First-principles data

According to HSE06, SrCaIn₄O₈ (space group F4̄3m) (using the SrCaSc₄O₈ cell parameters) has a calculated minimum direct band gap of 3.833 eV.

At the r2SCAN level, Hf₄MnIr₂ (space group R3̄m) shows a main component V_zz of the EFG tensor at Mn of -0.09 ×10²¹ V/m², a Mn quadrupolar asymmetry parameter η_Q of 0.00, a magnitude of the Mn quadrupole coupling constant of 0.707 MHz and a highest ν_NQR(Mn) of 0.212 MHz.

According to r²SCAN+U, NaFeTi₃O₈ (space group Cm) has a VB1–VB2 splitting in the spin channel of the VBM of 0.13 eV.

At the HSE06 + SOC level, negative charge carriers (e⁻) in La₄Bi₂O₉ (space group P1) shows a (PF/τ)_max (300 K) of 4.9 ×10¹⁰ W/(m K² s), a (PF/τ)_max (600 K) of 9.7 ×10¹⁰ W/(m K² s) and a (PF/τ)_max (900 K) of 12 ×10¹⁰ W/(m K² s).

According to r2SCAN, CsRbAu₂ (space group P4/mmm) has a wavenumber of the lowest-lying optical phonon at the Brillouin zone centre (negative if imaginary) of 37.80 cm^-1.

At the r2SCAN level, La2Ag6Ga3 (space group P-62m) shows a number of electrons in occupied 5d states per La atom of 2.2, an E_F-referenced center of mass of the occupied La 5d partial DOS of -2.14 eV, a number of electrons in occupied 4f states per La atom of 0.1, an E_F-referenced center of mass of the occupied La 4f partial DOS of -1.69 eV, a number of electrons in occupied 4d states per Ag atom of 9.8 and an E_F-referenced center of mass of the occupied Ag 4d partial DOS of -5.04 eV.

At the HSE06 level, C₃₂H₂₈N₆NiO₄ (space group P1̄) shows a calculated minimum direct band gap of 4.02 eV.

At the r2SCAN level, Ti3Fe2Rh (space group P4/mmm) shows a main component V_zz of the EFG tensor at Fe of 0.88 ×10²¹ V/m², a Fe quadrupolar asymmetry parameter η_Q of 0.00, a main component V_zz of the EFG tensor at Rh of -0.21 ×10²¹ V/m² and a Rh quadrupolar asymmetry parameter η_Q of 0.00.